Calculated properties

Q: What does PET-OMAD-S (machine-learned potential) give for rhombohedral BaTiO3?
A: The cell volume V (hexagonal axes) is 191.7 Å³ and the number of atoms in the cell is 15.

Task: estimate the r2SCAN-L result for YSc2InC (P4/mmm).
Answer: cell volume V (5 atoms) 101.8 Å³

Q: What does DFT-r2SCAN give for TaCo2Ni7 (P4/nmm)?
A: The unit-cell volume (Z = 2) is 223.8 Å³.

Task: estimate the PET-OMat-S (machine-learned potential) result for BaSr3RhAu (Pmm2).
Answer: unit cell volume (Z = 1) 220.5 Å³

Task: estimate the PET-OMat-S+D3(BJ) (machine-learned potential) result for RbTaSI4 (C2).
Answer: cell volume V 510.1 Å³, number of atoms in the cell 14 and volume per atom 36.44 Å³

Q: What does DFT-PBEsol give for InGaAl2O6 (Cm)?
A: The unit cell volume is 216.8 Å³ and the number of atoms in the cell is 20.

Task: estimate the DFT-r2SCAN result for AlRuNi2C (P4/mmm).
Answer: unit cell volume (Z = 1) 56.01 Å³

Task: estimate the r2SCAN+rVV10 result for CNS2F5 (P-1).
Answer: unit cell volume 259.6 Å³ and number of formula units Z 2